Calculated properties

| Formula | Space group | Case | Theory | Remark | Volume per atom [A^3/atom] |
|---|---|---|---|---|---|
| IrPd2Sc8 | No. 12 | - | DFT (r2SCAN) | - | 20.7 |
| In4IrSc5 | No. 123 | +1% biaxial strain parallel to (001) | MACE-MPA-0 (machine-learned potential) | - | 21.6 |
| Fe2La6Zn | No. 71 | - | DFT (r2SCAN) | - | 29.3 |
| Nb6WZn | I4/mmm | - | HSEsol | - | 16.8 |
| Al3GdSn | No. 107 | - | HSE03 | - | 22.0 |
| H6Mg2Ru | No. 225 | uniaxial [111] strain of +2% | hybrid DFT (HSE06) | - | 8.0 |
| AgAs4InSn2 | No. 82 | - | r²SCAN+rVV10 | - | 27.5 |
| F6HgPb | No. 148 | - | DFT (PBEsol) | doubtful | 16.7 |
| InAl3P3Sb | Pmm2 | +3% biaxial strain in the (001) plane | r²SCAN-L | - | 24.3 |
| AlAs3Ga2 | No. 25 | - | PET-OMAD-S (machine-learned potential) | - | 22.8 |
| La5Fe2Bi | Fmmm | - | DFT (r2SCAN) | - | 30.5 |
| In5Pd13 | No. 12 | - | DFT (r2SCAN) | - | 16.2 |